Calculated properties

SSe3Zn4 [P-43m, #215]; r²SCAN; elastic stiffness constant C11 93.9 GPa; elastic stiffness constant C12 55.1 GPa; elastic stiffness constant C44 43.2 GPa